Q: What does r2SCAN meta-GGA give for orthorhombic intermetallic ScNi$_6$Al$_6$ (Immm, orthorhombic)?
A: The shear modulus G is 90.0 GPa, the tensile modulus is 227 GPa, the Poisson's ratio is 0.26, the mass per unit volume is 5.51 g/cm³, the bulk modulus is 157 GPa and the universal anisotropy index (5G_V/G$_R$ + K$_V$/K$_R$ − 6) is 0.44.

Task: estimate the r2SCAN+rVV10 result for Y4PTe2Se (P2/m).
Answer: ε$_1$ at 633 nm 0.68 and dielectric loss factor ε″ at 633 nm wavelength 6.4

Q: What does r2SCAN meta-GGA give for tetragonal intermetallic Sc$_4$TiRh$_5$ (P4/mmm, tetragonal)?
A: The volume-specific absorption cross-section σ$_{abs}$/V of a small sphere in H₂O (400–700 nm) is 18 μm²/μm³ and the volume-specific absorption cross-section σ$_{abs}$/V of a small sphere in H₂O (700–1350 nm) is 6.3 μm²/μm³.

Task: estimate the r2SCAN meta-GGA result for tetragonal B$_2$AsP (I$\bar{4}$2d, tetragonal).
Answer: m* of holes parallel to the (001) plane 0.34 m₀ and hole effective mass along the c axis 0.34 m₀

Task: estimate the r2SCAN meta-GGA result for orthorhombic VFeP (vanadium iron phosphide) (Pnma, orthorhombic).
Answer: net magnetic moment μ 0.00 μB/atom

Q: What does r2SCAN meta-GGA give for orthorhombic Sr$_3$Ni$_6$As$_2$P$_4$ (Immm, orthorhombic)?
A: The zz component of the As electric-field-gradient tensor in its principal axis system is 8.20 ×10²¹ V/m², the η$_Q$(As) is 0.21, the As quadrupolar coupling magnitude is 61.7 MHz, the highest-frequency As NQR line is 31.1 MHz, the zz component of the P electric-field-gradient tensor in its principal axis system is 1.65 ×10²¹ V/m² and the η$_Q$(P) is 0.07.

Q: What does r2SCAN meta-GGA give for tetragonal intermetallic Zr$_2$CoCuSn$_2$ (I$\bar{4}$2d, tetragonal)?
A: The net magnetic moment μ is 0.00 μB/atom.

Q: What does DFT (PBEsol) give for TiGe3C4 (P3m1)?
A: The static dielectric constant ε$_0$ is 15.3.

Task: estimate the r2SCAN+rVV10 with HSE06 band edges result for F on the Se site (FSe) in tetragonal MgHgSe$_2$ (magnesium mercury selenide) (P$\bar{4}$m2, tetragonal) (in the growth regime where the defect forms most readily).
Answer: formation energy (charge +1, Fermi level at VBM) 0.09 eV and formation energy (charge -1, Fermi level at VBM) 2.68 eV

Q: What does r2SCAN meta-GGA give for tetragonal Mg$_2$AgGaTe$_4$ (magnesium silver gallium telluride) (I$\bar{4}$2m, tetragonal)?
A: The hole effective mass (harmonic mean over directions) is 0.390 m₀, the Hill-averaged shear modulus G$_H$ is 15.13 GPa, the Hill-averaged Young's modulus is 40.46 GPa, the C11 is 54.11 GPa and the C12 is 35.01 GPa.

Q: What does DFT (PBEsol) give for Lu2CrAuC (P4/mmm) (at 4 GPa)?
A: The lowest Γ-point phonon frequency excluding acoustic modes (imaginary reported as negative) is 62.08 cm-1.

Task: estimate the r2SCAN+rVV10 result for cubic Cd$_3$S$_2$BrCl (P2$_1$3, cubic).
Answer: V/N 25.4 Å³ per atom

Task: estimate the PBEsol+DMFT result for hexagonal intermetallic In$_4$Pd$_2$GaAl (P$\bar{6}$m2, hexagonal).
Answer: largest screened d-shell local moment in the paramagnetic phase 0.018 μ_B, largest instantaneous d-shell magnetic moment 0.723 μ_B and ratio of the quasiparticle effective mass to the band mass 1.007

Task: estimate the r2SCAN meta-GGA result for rhombohedral intermetallic Y$_3$ZrAl$_8$ (R3m, rhombohedral).
Answer: unscreened Drude plasma energy 2.84 eV, minimum unscreened plasma energy over polarizations 2.37 eV, lowest bulk plasmon energy 15.02 eV, solar energy absorption of an opaque layer 42 %, visible light transmission (VLT) through a 10 nm film 15 % and hyperbolic spectral bandwidth Δ(ħω) 0.00 eV

Task: estimate the r2SCAN meta-GGA result for Y4Zr3O12 (P1).
Answer: 44 component of the elastic stiffness tensor in Voigt notation 90.0 GPa, 55 component of the elastic stiffness tensor in Voigt notation 89.5 GPa, 66 component of the elastic stiffness tensor in Voigt notation 93.1 GPa, 14 component of the elastic stiffness tensor in Voigt notation -8.5 GPa, 15 component of the elastic stiffness tensor in Voigt notation -0.5 GPa and 16 component of the elastic stiffness tensor in Voigt notation 2.2 GPa

Q: What does vdW-DF2 give for rhombohedral Ca$_2$P (calcium phosphide) (R$\bar{3}$m, rhombohedral)?
A: The electronic density of states near the Fermi level (within about 0.4 eV) is 0.549 states/eV per atom.